Calculated properties

## rhombohedral BiI$_3$(0001)/hexagonal MgTe(10-10) stack
r²SCAN+rVV10 with HSE06 band edges results
valence offset (film less substrate): -1.35 eV

## cubic Cu$_3$TaS$_4$(110)/tetragonal CuGaS$_2$(110) stack
r²SCAN+rVV10 with HSE06 band edges results
valence offset (film less substrate): 0.0328 eV
conduction offset (film less substrate): 0.696 eV

## zinc-blende BN(110)/orthorhombic Ge$_2$ON$_2$(110) stack
r²SCAN+rVV10 with HSE06 band edges results
valence offset (film less substrate): 0.0720 eV
conduction offset (film less substrate): 1.41 eV

## Ibam Ba2ZnBi2(010) on P63mc CdS(11-20)
r²SCAN+rVV10 with HSE06 band edges results
valence offset (film less substrate): 1.83 eV
conduction offset (film less substrate): -0.33 eV